formula; symmetry; method; ΔH_f [eV/atom]
SrTiInSi2; P4/mbm; DFT (r2SCAN); -0.36